compound  symmetry  theory  orbital moments (spins along b, Fe) [μB]  orbital moments (spins along c, Fe) [μB]
Fe2Y3Ge3  Cmcm  r2SCAN+SOC  0.065  0.064